Simulation summary

crystal & symmetry & theory & r2SCAN harmonic phonon heat capacity at 298 K [J/(mol K)] \\
\hline
InB₃O₆ & C2 & r2SCAN, harmonic, at constant volume & 138 \\